DFT results

triclinic InHfTaO<sub>6</sub> [P-1]
functional: r²SCANh
cell volume (36 atoms): 411.5 Å³